DFT-r2SCAN predicts that La4RhAu3 in Pmm2 has a spectral extent of optical hyperbolicity of 0.00 eV and an average interband dielectric loss factor ε″ over the 800–2500 nm band of 34.
DFT-r2SCAN gives Al3 Cu4 Ga1 Y2 in P$\bar{4}$m2, No. 115 a spectral extent of optical hyperbolicity of 0.00 eV and an average interband dielectric loss factor ε″ over the 800–2500 nm band of 29.
DFT-r2SCAN gives Ag1 In1 Sr2 in P2$_{1}$/m, No. 11 a spectral extent of optical hyperbolicity of 0.00 eV and an average interband dielectric loss factor ε″ over the 800–2500 nm band of 32.
r2SCAN+rVV10 gives Ba4Se3Cl in I4/mmm a spectral extent of optical hyperbolicity of 0.00 eV and an average interband dielectric loss factor ε″ over the 800–2500 nm band of 0.37.
DFT-r2SCAN gives Au8 Ga4 La1 in I4/mmm, No. 139 a spectral extent of optical hyperbolicity of 0.00 eV and an average interband dielectric loss factor ε″ over the 800–2500 nm band of 55.
r2SCAN+rVV10 gives H4 N1 Te2 in I$\bar{4}$2m, No. 121 a spectral extent of optical hyperbolicity of 3.62 eV and an average interband dielectric loss factor ε″ over the 800–2500 nm band of 4.5.
DFT-r2SCAN predicts that Ca1 Mg2 Zn6 in P6/mmm, No. 191 has a spectral extent of optical hyperbolicity of 0.00 eV and an average interband dielectric loss factor ε″ over the 800–2500 nm band of 53.
DFT-r2SCAN predicts that Bi1 Mg2 Pt1 in P4/mmm, No. 123 has a spectral extent of optical hyperbolicity of 0.00 eV and an average interband dielectric loss factor ε″ over the 800–2500 nm band of 39.
DFT-r2SCAN predicts that Ga2 Sc1 Zn4 in Cmmm, No. 65 has a spectral extent of optical hyperbolicity of 0.00 eV and an average interband dielectric loss factor ε″ over the 800–2500 nm band of 37.
DFT-r2SCAN predicts that Mo3 Ti4 Zn1 in Pmmm, No. 47 has a spectral extent of optical hyperbolicity of 0.00 eV and an average interband dielectric loss factor ε″ over the 800–2500 nm band of 54.
DFT-r2SCAN gives Mg9 Sr3 Zn2 in Immm, No. 71 a spectral extent of optical hyperbolicity of 0.00 eV and an average interband dielectric loss factor ε″ over the 800–2500 nm band of 46.
DFT-r2SCAN gives Ag2 Ga2 In1 in C2/m, No. 12 a spectral extent of optical hyperbolicity of 0.00 eV and an average interband dielectric loss factor ε″ over the 800–2500 nm band of 41.
r2SCAN+rVV10 gives Cs1 S8 Ta4 in R$\bar{3}$m, No. 166 a spectral extent of optical hyperbolicity of 0.91 eV and an average interband dielectric loss factor ε″ over the 800–2500 nm band of 5.1.
DFT-r2SCAN predicts that Al5 Ni6 Ti1 in Immm, No. 71 has a spectral extent of optical hyperbolicity of 0.00 eV and an average interband dielectric loss factor ε″ over the 800–2500 nm band of 34.
DFT-r2SCAN predicts that Sc2ZnGa8 in P4/mmm has a spectral extent of optical hyperbolicity of 0.00 eV and an average interband dielectric loss factor ε″ over the 800–2500 nm band of 61.
DFT-r2SCAN predicts that YRuAl5 in P4/mmm has a spectral extent of optical hyperbolicity of 0.00 eV and an average interband dielectric loss factor ε″ over the 800–2500 nm band of 26.
DFT-r2SCAN predicts that Ti2Ta2Mo in C2/m has a spectral extent of optical hyperbolicity of 0.00 eV and an average interband dielectric loss factor ε″ over the 800–2500 nm band of 49.
DFT-r2SCAN gives Sc12Ni5Ga in Immm a spectral extent of optical hyperbolicity of 0.00 eV and an average interband dielectric loss factor ε″ over the 800–2500 nm band of 38.
DFT-r2SCAN predicts that Al1 Nb3 Ta2 in Cmmm, No. 65 has a spectral extent of optical hyperbolicity of 0.00 eV and an average interband dielectric loss factor ε″ over the 800–2500 nm band of 54.
DFT-r2SCAN gives Ga2 Pd7 Sr3 in R$\bar{3}$m, No. 166 a spectral extent of optical hyperbolicity of 0.00 eV and an average interband dielectric loss factor ε″ over the 800–2500 nm band of 36.
DFT-r2SCAN predicts that Pd4AgAu3 in P2/m has a spectral extent of optical hyperbolicity of 0.00 eV and an average interband dielectric loss factor ε″ over the 800–2500 nm band of 39.
DFT-r2SCAN predicts that Ir4 La1 Mg8 in I4/mmm, No. 139 has a spectral extent of optical hyperbolicity of 0.00 eV and an average interband dielectric loss factor ε″ over the 800–2500 nm band of 37.
DFT-r2SCAN gives Cu1 La1 O1 P1 in P4/nmm, No. 129 a spectral extent of optical hyperbolicity of 1.08 eV and an average interband dielectric loss factor ε″ over the 800–2500 nm band of 1.6.